First-principles data

NiCo₇ (Fm3̄m, #225), dilute Pd dopant by r²SCAN → enthalpy of solution of Pd 0.29 eV, E_sol(Pd) at the solubility limit 0.32 eV, Pd-induced volume change per dopant atom 5.2 Å^3